Q: What does DFT (r2SCAN) give for Pu3SnC (Pm-3m)?
A: The absorption of a small sphere in water (400 to 700 nm) is 12 μm²/μm³ and the absorption of a small sphere in water (700 to 1350 nm) is 4.0 μm²/μm³.

Task: estimate the DFT (r2SCAN) result for scandium indium titanium sulfide (Sc<sub>3</sub>In<sub>3</sub>TiS<sub>8</sub>) (R-3m, rhombohedral).
Answer: absorption of a small sphere in water (400 to 700 nm) 7.9 μm²/μm³ and absorption of a small sphere in water (700 to 1350 nm) 2.4 μm²/μm³

Q: What does DFT (r2SCAN) give for HfTiGa2 (P4/mmm)?
A: The absorption of a small sphere in water (400 to 700 nm) is 14 μm²/μm³ and the absorption of a small sphere in water (700 to 1350 nm) is 6.4 μm²/μm³.

Task: estimate the DFT (r2SCAN) result for barium aluminum germanide (Ba<sub>5</sub>Al<sub>5</sub>Ge) (P-6m2, hexagonal).
Answer: absorption of a small sphere in water (400 to 700 nm) 15 μm²/μm³ and absorption of a small sphere in water (700 to 1350 nm) 4.9 μm²/μm³